Crystal	Space group	Theory	Magnetisation [T]	Spin polarisation at Fermi level [%]
NiPt6Cu	C2/m	r²SCAN	0.28	-26